First-principles data

- Al$_{3}$BS$_{6}$ [Pc, monoclinic]: r2SCAN ΔH$_{f}$ -1.0 eV/atom
- NbW2Si6 [I4/mmm]: r2SCAN ΔH$_{f}$ -0.3 eV/atom